First-principles data

K5PtAuO2 [P4/mmm], neutral K vacancy (14-fold site), 36-atom cell by r²SCAN → cell spin magnetic moment 1.001 Bohr magnetons, largest atomic spin magnetic moment 0.222 Bohr magnetons
magnesium orthosilicate (Mg2SiO4) [Fddd, no. 70], In_Si, site fraction 1/4 by HSEsol → cell spin magnetic moment 1 Bohr magnetons